DFT results

[MACE-MPA-0 (machine-learned potential)] Cd2Zn2S3Se in Cmm2: unit-cell volume (16 atoms) = 382.9 Å³, volume per atom = 23.93 Å³
[HSEsol] LiMg2AlTe4 in Pmn21: unit-cell volume (Z = 2) = 500.5 Å³